Simulation summary

crystal & space group & system & theory & surface energy of the lowest termination of (201) [J/m²] \\
\hline
AgGeSc & P$\bar{6}$2m, No. 189 & face: (2 0 1) & r2SCAN & 1.27 \\